DFT results

At the r²SCAN with spin-orbit coupling, by independent particles and with the shift to HSE06's gap, at long wavelengths level, Pb3O4H2 (space group P-42_1c, #114) (gap: HSE06, wavelength: 589, thickness: 500) shows a long-wave refractive index by independent particles with spin-orbit coupling of 2.19 and a long-wave birefringence by independent particles with spin-orbit coupling of 0.035.